Simulation summary

When triclinic LaBi6O20P4 (space group P-1) is calculated with r²SCAN shifted to the HSE06 gap, the refractive index in the long-wavelength limit is 2.17, the high-frequency dielectric constant is 4.73, the n at 589 nm is 2.34, the Δn (long-wavelength limit) is 0.291, the birefringence Δn at 589 nm is 0.538 and the lowest photon energy with direct absorption coefficient α_dir ≥ 1 μm⁻¹ is 1.65 eV.

We ran r²SCAN+rVV10 on triclinic C14H18Fe (space group P-1) and found that its formation energy relative to the convex hull is 126 meV/atom, its cohesive energy Ec is 4.74 eV atom⁻¹ and its ρ is 1.50 g/cc.

When hexagonal hafnium tin carbide (Hf4SnC3) (space group P63/mmc) is calculated with r2SCAN meta-GGA, the intraband plasma frequency is 4.24 eV, the rms band velocity at the Fermi level is 6.29 ×10⁵ m/s, the ρλ is 18.9 ×10⁻¹⁶ Ω m², the ωp,min is 4.06 eV, the largest principal plasma frequency is 4.32 eV and the electrical resistivity times electron mean free path (ρ·λ) for transport along the best axis is 18.8 ×10⁻¹⁶ Ω m².

When tetragonal intermetallic IrPd2Al3 (space group P4/mmm) is calculated with r2SCAN meta-GGA, the worst-axis resistivity scaling figure of merit ρ0 × λ is 14.6 ×10⁻¹⁶ Ω m².

We ran r2SCAN meta-GGA on monoclinic intermetallic Ca2Sc3Sn4 (space group P21/c) and found that its N(EF) including spin-orbit coupling is 0.27 per eV per atom.

When monoclinic ZnHg3Se3Te (space group Pm) is calculated with Stillinger-Weber (force field), the minimum optical phonon frequency ω_min at the Γ point (imaginary modes negative) is 48.33 cm⁻¹.

We ran r²SCAN+SOC on electron transport in tetragonal ZnGeAs2 (space group P-4m2) (remark: The undoped crystal's own electrons and holes change the coefficient by 10 μV/K or more up to 10¹⁹ per cm³ at 300 K, up to 10²⁰ at 600 K and up to 10²⁰ at 900 K, and the second set's often at heavier doping and lower temperature too. Those values hang on the overlap, and on giving electrons and holes the same relaxation time. r2SCAN can close a real gap) and found that its S (300 K, doping 1e+18 cm⁻³) is 0 uV/K, its S (300 K, doping 1e+19 cm⁻³) is -6 uV/K and its S (300 K, doping 1e+20 cm⁻³) is -39 uV/K.

When triclinic BaFe2P2O8 (space group P1) (at a temperature of 300 K) is calculated with r²SCAN+U, the a-axis phonon thermal conductivity κph is 3.5 W/(m K), the κph ∥ b is 3.7 W/(m K) and the lattice thermal conductivity along [001] is 1.8 W/(m K).